Calculated properties

Compound & Space group & Case & Method & VBM depth below vacuum [eV] \\
\hline
Sn6SiO8 & F-43m & (100) surface, ending in half a plane of Sn over 2 O, from the bulk band edges & DFT-r2SCAN & 4.48 \\